Simulation summary

Y2Au4Zn3Al [P-4m2] by r2SCAN meta-GGA => Al 3p orbital occupancy per atom 2.8, Al 3p-band center vs. EF (occupied states) -3.21 eV
Zn4B6O12S [I-43m], T/K = 600 by r2SCAN meta-GGA => median heat-carrier speed 4.2 km s⁻¹